r²SCAN gives Ca1 Pt2 Sn4 Sr1 (space group Amm2) a N(EF) with SOC of 0.29 per eV per atom.